DFT results

We ran DFT-PBE on ZnSn₂SeTe₂ in P3̄m1, trigonal and found that its cell volume V is 168.6 Å³, its number of formula units Z is 1 and its volume per atom is 28.09 Å³. When InAl₃ in I4/mmm, tetragonal is calculated with DFT-PBEsol, the cell volume V is 149.1 Å³, the number of formula units Z is 2 and the volume per atom is 18.63 Å³. We ran PET-MAD-S 1.6 (machine-learned potential) on PoS₂ in Fm3̄m, cubic and found that its cell volume V (12 atoms) is 289.6 Å³. When Pt₂Li₂H₃ in Pmmm, orthorhombic is calculated with DFT-r2SCAN, the cell volume V is 63.98 Å³, the number of formula units Z is 1 and the volume per atom is 9.140 Å³.